First-principles data

- Mg4NiO5 in C2/m, at 300 K: r2SCAN+U third-order force as a percentage of the second-order force for classical thermal displacements 13, four-phonon percentage of the total scattering rate of heat-carrying phonons 6, tunnelling contribution as a percentage of thermal conductivity 2
- trigonal Ca10(PO4)6Te in P-3, #147, calculated at 300 K: r²SCAN third-order force as a percentage of the second-order force for classical thermal displacements 14, four-phonon percentage of the total scattering rate of heat-carrying phonons 24, tunnelling contribution as a percentage of thermal conductivity 48